Calculated properties

When LiBa2AgO4 (space group I4/mmm, No. 139) is calculated with r2SCAN+rVV10, the ΔE_f is -1.97 eV atom⁻¹.
We ran r²SCAN on Na2CaAu3 (space group P-3m1, No. 164) and found that its ΔE_f is -0.51 eV atom⁻¹.